Calculated properties

Formula	Space group	Method	Result
trigonal NaAgMnBr<sub>6</sub>	No. 149	r2SCAN+U+rVV10	mean net atomic charge of Na from Bader analysis 0.88 e; mean net atomic charge of Ag from Bader analysis 0.74 e; mean net atomic charge of Mn from Bader analysis 1.38 e; mean net atomic charge of Br from Bader analysis -0.50 e
orthorhombic Ta<sub>2</sub>NiPd<sub>6</sub>	No. 69	r2SCAN	mean net atomic charge of Ta from Bader analysis 1.51 e; mean net atomic charge of Ni from Bader analysis -0.20 e; mean net atomic charge of Pd from Bader analysis -0.47 e